First-principles data

Formula, Symmetry, Theory, States at the Fermi level [per eV per atom]
Sc2InB2, Cmmm, DFT-r2SCAN, 0.36